Compound; Symmetry; Theory; Formation enthalpy [eV per atom]
Ir7Co3; C2/m, monoclinic; r²SCAN; 0.0